Simulation summary

We ran PBE on Th7Ni3 (P63mc) and found that its total magnetic moment is 0.00 μB per formula unit.
We ran r2SCAN+rVV10 on KEuBr3 (Cmcm) and found that its total magnetic moment is 7.0 μB per formula unit.
We ran LDA on Mo₉PtCoCu (P4mm) and found that its total magnetic moment is 0.19 μB per formula unit.
When La24LuIn7O48 (Cm) is calculated with r2SCANh, the total magnetic moment is 0.00 μB per formula unit.
We ran r2SCAN+rVV10 on Ac₄PbBi₃ (Pm3̄m) and found that its total magnetic moment is 0.00 μB per formula unit.
We ran PBE on Sc₁₀FeSnGe₆ (P3̄1m) (remark: another spin order may be lower) and found that its total magnetic moment is 1.53 μB per formula unit.
We ran r2SCAN on Hf₂CN (R3̄m) and found that its total magnetic moment is 0.00 μB per formula unit.
We ran r2SCAN50 on BaSr₂NiS₄ (C2/c) (remark: not the ground state) and found that its total magnetic moment is 2.0 μB per formula unit.
We ran r2SCAN on NaIrS2 (R-3m) and found that its total magnetic moment is 0.00 μB per formula unit.
We ran PBEsol on Sr₂Au₂NiO₂Se₂ (I4/mmm) and found that its total magnetic moment is 0.36 μB per formula unit.
When Ba₃ZnMnO₆ (R3̄c) is calculated with r2SCAN, the total magnetic moment is 0.00 μB per formula unit.
When Ag2CdIn (Pmm2) is calculated with r2SCAN, the total magnetic moment is 0.00 μB per formula unit.
When NaMn4O8 (C2/m) is calculated with PBE+U, the total magnetic moment is 13.0 μB per formula unit.
We ran HSE06+D3 on Na₂CdSnTe₄ (I4̄2m) and found that its total magnetic moment is 0.00 μB per formula unit.
When half-Heusler FeTiTe is calculated with PBEsol, the total magnetic moment is 0.00 μB per formula unit.
When MnCo₃NiGa₃ (R3̄m) is calculated with PBE, the total magnetic moment is 5.34 μB per formula unit.
We ran r2SCAN+rVV10 on Tl₂NbBr₄F₂ (I4/mmm) and found that its total magnetic moment is 0.00 μB per formula unit.
We ran r2SCAN on K₂Ge₂Si₂O₇ (P3̄m1) and found that its total magnetic moment is 0.00 μB per formula unit.
When HfZr2N3 (P-3m1) is calculated with r2SCAN, the total magnetic moment is 0.00 μB per formula unit.
When CuAl₃P₂Se₂ (P4̄m2) is calculated with HSE06, the total magnetic moment is 0.00 μB per formula unit.
When Co2NiCu2 (R-3m) is calculated with r2SCAN (remark: other calculations of this phase find no net moment), the total magnetic moment is 4.27 μB per formula unit.
When Ni₃As₂O₈ (P1̄) is calculated with PBEsol (remark: other calculations of this phase find no net moment), the total magnetic moment is 4.00 μB per formula unit.
We ran r2SCAN0 on B4 magnesium oxide and found that its total magnetic moment is 0.00 μB per formula unit.
When Li₅V₄O₈ (F4̄3m) is calculated with PBE (remark: not the ground state), the total magnetic moment is 8.95 μB per formula unit.